Computed values

Ru$_2$Al$_3$ [I4/mmm]
functional: DFT (r2SCAN)
DOS within ~0.2 eV of E$_F$: 0.239 states/eV per atom
intraband plasma frequency ω$_p$ (isotropic average): 4.421 eV
bare in-plane plasma frequency ω$_p$,ab: 4.956 eV
Drude plasma frequency for light polarized along c: 3.086 eV
direction-averaged ρλ: 16.90 10⁻¹⁶ Ω m²
resistivity–mean free path product in the basal plane: 13.75 10⁻¹⁶ Ω m²

Mg$_3$CuAl$_3$Si$_2$ [P$\bar{6}$2m]
functional: rSCAN
DOS within ~0.2 eV of E$_F$: 0.275 states/eV per atom